We ran optB88-vdW on AgAuIn2Pd (No. 156) (with the lattice vectors of NiAuAgIn2) and found that its electronic DOS in a window of about ±0.2 eV centered on the Fermi energy is 0.374 states/eV per atom.

When P41212 TeO2(100) on P2/c ScTaO4(010) is calculated with r2SCAN+rVV10 with HSE06 band edges, the valence band offset of the film with respect to the substrate is 1.06 eV and the conduction band offset of the film with respect to the substrate is -0.60 eV.

We ran HSE06 on RbPaPuO6 (Imma) and found that its calculated band gap Eg is 2.31 eV.

We ran LDA on Ba5Se4SrTe2 (No. 12) (remark: doubtful) and found that its me* is 0.39 m_0.